With HSE, we obtain for Ga on Si's site next to interstitial H in 4H-SiC [P63mc] a binding energy (positive if bound) for (Ga_Si-H_i)⁰ formed from Ga_Si¹⁻ + H_i¹⁺ of 1.22 eV and a binding energy (positive if bound) for (Ga_Si-H_i)²⁻ formed from Ga_Si¹⁻ + H_i¹⁻ of -0.43 eV.
With rev-vdW-DF2, we obtain for a two-dimensional structure of TlCdF2Br [P4mm, No. 99] (1L) a cleaving energy of 0.98 J m-2.
With r²SCAN+rVV10, we obtain for ZnIn6Sb2 [P-62m, No. 189] a ratio of absorption cross-section to particle volume for a small sphere suspended in water at wavelengths of 400 to 700 nm of 6.4 μm²/μm³ and a ratio of absorption cross-section to particle volume for a small sphere suspended in water at wavelengths of 700 to 1350 nm of 2.3 μm²/μm³.
Calculations on Lu2CTe [P63/mmc] with r²SCAN yield a dip position in the reflection spectrum of 390 nm and a dip reflectivity R_dip of 26 %.